Task: estimate the PBEsol, harmonic result for Gd3CuO6 (space group P-1).
Answer: minimum PBEsol ω_opt at Γ (< 0 if imaginary) 70 cm^-1, PBEsol wavenumber of the highest mode at q = 0 with no LO-TO correction 624 cm^-1, PBEsol frequency of the softest cell-doubling mode (negative values denote imaginary modes) -37 cm^-1, GGA-PBEsol frequency of the leading phonon instability (negative, 0 if absent) -37 cm^-1 and highest phonon frequency calculated with PBEsol 645 cm^-1